DFT results

AuSbSe2 [R-3m] was studied in PET-OMat-S (machine-learned potential), where its unit cell volume (hexagonal axes, Z = 3) equals 283.3 Å³. Within PET-OMAD-S (machine-learned potential), GaAlO3 [R3c] is found to have a unit cell volume (hexagonal axes, Z = 6) of 273.4 Å³. Within HSE, Mg3Hg3S4Se2 [P3m1] is found to have a unit cell volume of 305.4 Å³ and a number of formula units Z of 1. Mg8RhIn2 [Immm] was studied in r²SCAN, where its unit cell volume equals 464.2 Å³, its number of atoms in the cell equals 22 and its volume per atom equals 21.10 Å³. SrCd2Sb2 [P-3m1] was studied in B3LYP, where its unit cell volume (Z = 1) equals 161.9 Å³ and its volume per atom equals 32.38 Å³. Within HISS, YPdAu4 [R3m] is found to have a unit cell volume (hexagonal axes, 18 atoms) of 341.5 Å³. Within CHGNet 0.3.0 (machine-learned potential), WPb2 [P6222] is found to have a unit cell volume (Z = 3) of 213.5 Å³. Within HSE, CsRbLi4Bi2 [Pmm2] is found to have a unit cell volume of 259.7 Å³, a number of formula units Z of 1 and a volume per atom of 32.47 Å³. calcium magnesium oxide [Cmc21] was studied in r²SCAN, where its unit cell volume (80 atoms) equals 1018 Å³. SbTe2 [C2/m] was studied in r²SCAN+rVV10, where its unit cell volume equals 818.2 Å³, its number of atoms in the cell equals 24 and its volume per atom equals 34.09 Å³. Within GFN1-xTB (tight binding), Ti6C5S [C2/m] is found to have a unit cell volume of 257.4 Å³ and a number of formula units Z of 2. Within r²SCAN, Sn3Zn3Se4Te2 [P3m1] is found to have a unit cell volume (12 atoms) of 383.9 Å³. Au4SrAs2 [R-3m] was studied in GGA-PBEsol, where its unit cell volume (hexagonal axes) equals 425.1 Å³, its number of atoms in the cell equals 21 and its volume per atom equals 20.24 Å³. Within MACE-MPA-0 (machine-learned potential), Co2Cu3Al3 [P-6m2] is found to have a unit cell volume (8 atoms) of 105.5 Å³ and a volume per atom of 13.18 Å³. Nb4ZrS9Te [P3m1] was studied in rVV10, where its unit cell volume (15 atoms) equals 319.4 Å³. Sc2AlN3 [Pmmn] was studied in PET-OMAD-S (machine-learned potential), where its unit cell volume equals 122.8 Å³ and its number of atoms in the cell equals 12. Within vdW-DF3-opt2, TaTi2SiC4 [P3m1] is found to have a unit cell volume (8 atoms) of 101.4 Å³. cubic double perovskite barium yttrium tantalate was studied in SevenNet-l3i5 (machine-learned potential), where its unit cell volume (Z = 4) equals 623.5 Å³. Within PET-OMAD-S (machine-learned potential), Al7As3Sb4 [Cm] is found to have a unit cell volume (Z = 2) of 735.5 Å³. LiYTe2 [R-3m] was studied in PET-MAD-S 1.6 (machine-learned potential), where its unit cell volume (hexagonal axes, 12 atoms) equals 342.6 Å³ and its volume per atom equals 28.55 Å³. Si3CGe2 [P3m1] was studied in PET-OMat-S (machine-learned potential), where its unit cell volume (6 atoms) equals 106.4 Å³ and its volume per atom equals 17.74 Å³. TaN [P63/mmc] was studied in LDA, where its unit cell volume (Z = 2) equals 40.94 Å³ and its volume per atom equals 10.23 Å³. Within r²SCAN+U+rVV10, VSCl [C2/m] is found to have a unit cell volume (12 atoms) of 242.2 Å³. Within PET-OMat-S (machine-learned potential), NaLiCl2 [P4/mmm] is found to have a unit cell volume (4 atoms) of 81.60 Å³. magnesium oxide [R3m] was studied in PBEsol+D3(BJ), where its unit cell volume (hexagonal axes) equals 287.4 Å³ and its number of formula units Z equals 12. Within r²SCAN, BaSrCaWO6 [P222] is found to have a unit cell volume of 575.6 Å³, a number of formula units Z of 4 and a volume per atom of 14.39 Å³. Within GGA-PBEsol, CoPd2Ni [R3m] is found to have a unit cell volume (hexagonal axes, Z = 6) of 305.7 Å³ and a volume per atom of 12.74 Å³. BaIrIn2 [Cmcm] was studied in PET-MAD-S 1.6 (machine-learned potential), where its unit cell volume equals 422.1 Å³ and its number of atoms in the cell equals 16. In3AlN2As2 [R3m] was studied in r²SCAN, where its unit cell volume (hexagonal axes) equals 484.7 Å³, its number of formula units Z equals 3 and its volume per atom equals 20.20 Å³. Within r²SCAN, Li6Ta4Mn5H30 [I-4] is found to have a unit cell volume (90 atoms) of 589.5 Å³ and a volume per atom of 6.550 Å³. Be3Ga7AlI16 [P1] was studied in r²SCAN+rVV10, where its unit cell volume equals 953.9 Å³ and its number of formula units Z equals 1. CdZnSb2 [Pca21] was studied in r²SCAN, where its unit cell volume (16 atoms) equals 431.2 Å³.